DFT results

When AlAuTe$_2$ (R$\bar{3}$m, No. 166) is calculated with HSE06 hybrid DFT, the calculated energy band gap is 0.86 eV. When Cr$_2$YbK$_2$CsO$_8$ (Cm, No. 8) is calculated with r²SCAN+U, the calculated energy band gap is 0.00 eV. We ran r2SCAN meta-GGA on Y3ZnGa2 (I4/mmm) (+3% biaxial strain in the (001) plane) and found that its calculated energy band gap is 0.00 eV. When CoCuAl2 (Cmme) is calculated with HSE12s, the calculated energy band gap is 0.00 eV.